r2SCAN+U run on FrCoF6 in P-1 finished: absolute local spin moment on Co including SOC = 1.55 μB
DFT-r2SCAN run on YRuRh2C in P4/mmm, Ru-99 Moessbauer spectrometry finished: Ru Mössbauer shift δ (w.r.t. Ru metal) = -0.40 mm/s, e²qQ for Ru = -0.28 mm/s, Ru-site V_zz = -3.68 ×10²¹ V/m², EFG asymmetry parameter η at the Ru site = 0.00
r2SCAN+rVV10 shifted to the HSE06 gap run on KInSe2 in C2/c finished: refractive index n for 589 nm light polarised at 4° to the c axis = 2.33, refractive index for 589 nm light polarised parallel to the b-axis = 2.40, n(589 nm) nearly ⊥ bc = 2.41
r2SCAN + spin-orbit coupling run on PbVF7 in P-1 finished: spin-orbit-induced spin splitting in the valence band = 0.00 meV, coefficient α of the SOC-induced valence-band spin splitting = 0.00 eV Å, energy separation of the spin-split conduction bands = 0.00 meV, spin-splitting coefficient α for conduction electrons = 0.00 eV Å
DFT-r2SCAN run on FeIr3 in Pm-3m, at 600 K finished: Λ_median of heat-carrying phonons = 7.8 nm, median phonon group velocity (heat-carrying modes) = 2.3 km s⁻¹, τ_median of heat-conducting phonons = 3.6 ps
HSE06 with spin-orbit coupling run on Ba2Bi2O2Te3 in C2/m finished: difference between the direct and fundamental band gaps (HSE06+SOC) = 0.00 eV, spin–orbit lowering of the HSE06 gap E_g = 0.70 eV
DFT-r2SCAN run on Mg2NiSn2 in I41/amd finished: lightness (L*) = 81, redness (a*) = 5, CIELAB b* = 4, C* = 6
r2SCAN+rVV10 run on C7H10FN3O3S in P-1 finished: stiffness coefficient c45 = -0.7 GPa, stiffness coefficient c46 = 1.0 GPa, stiffness coefficient c56 = 0.4 GPa